Calculated properties

Formula; Symmetry; Functional; Elastic stiffness C44 [GPa]; Elastic stiffness C55 [GPa]; Elastic stiffness C66 [GPa]
BiInO3; Pna21; r²SCAN; 54.4; 62.8; 54.2